Formula; Space group; Method; Remark; Result
C3Br3N3; C2/c; rVV10; -; "unit cell volume 663.3 Å³; number of formula units Z 4; volume per atom 18.43 Å³"
Sn2ZnS3; P3m1; DFT-PBE; -; "unit-cell volume 179.6 Å³; number of formula units Z 1"
La3YSn4O14; R-3m; DFT-r2SCAN; -; cell volume V (hexagonal axes, Z = 3) 904.9 Å³
Co3Ge2; P-6m2; DFT (LDA); doubtful; unit cell volume (Z = 1) 60.78 Å³
Na4Ge2S5; P-1; DFT-r2SCAN; -; unit cell volume (22 atoms) 487.7 Å³
BaPbSn2O6; Imm2; MACE-MPA-0 (machine-learned potential); -; cell volume V (20 atoms) 287.2 Å³
vanadium dioxide(B); -; r2SCAN+U+rVV10; -; unit cell volume (24 atoms) 271.0 Å³
InAl3N2As2; Cm; r2SCAN+D3(BJ); -; "cell volume V 265.0 Å³; number of formula units Z 2; volume per atom 16.56 Å³"
Sc2CuAu2ZnAl2; P-4m2; DFT-r2SCAN; -; unit cell volume (Z = 1) 131.7 Å³
TaWN3; R3m; DFT-r2SCAN; -; "unit-cell volume (hexagonal axes) 180.2 Å³; number of formula units Z 3"
Mo (molybdenum); Im-3m; DFT-r2SCAN; -; "cell volume 31.29 Å³; number of atoms in the cell 2"
CsRb3Pb2Sb4; Amm2; DFT-PBEsol; -; "conventional cell volume 834.0 Å³; number of formula units Z 2"
TaNb3N4; Pmm2; PET-OMat-S (machine-learned potential); -; "cell volume V 88.57 Å³; number of formula units Z 1; volume per atom 11.07 Å³"
MgZrNiIr; F-43m; DFT-r2SCAN; -; "unit cell volume 252.3 Å³; number of atoms in the cell 16; volume per atom 15.77 Å³"
InScO3; P6_3/mmc; DFT-PBE; -; unit cell volume (Z = 2) 131.8 Å³
WNbCN; P4/mmm; DFT-PBEsol; -; "unit cell volume 41.75 Å³; number of atoms in the cell 4; volume per atom 10.44 Å³"